With LDA, we obtain for InHfN₂ (P4/mmm, No. 123) a conventional cell volume (Z = 1) of 48.21 Å³.
With PBE, we obtain for Nb2CAl (R-3m) a conventional cell volume (hexagonal axes) of 178.9 Å³, a number of formula units Z of 3 and a volume per atom of 14.91 Å³.
With MACE-MPA-0 (machine-learned potential), we obtain for Ni₃IrNb₃Si₅ (R3m, No. 160) a conventional cell volume (hexagonal axes) of 556.7 Å³ and a number of atoms in the cell of 36.
With r²SCAN, we obtain for RuFeMnGe (F4̄3m, No. 216) a conventional cell volume (16 atoms) of 204.5 Å³.